BaSiCl6 (Fm-3m) | HSEsol+SOC | calculated minimum direct energy gap 4.330 eV
Sr8SnPbO12 (R-3), -2% uniaxial strain along [11-20] | r2SCAN meta-GGA | calculated minimum direct energy gap 2.929 eV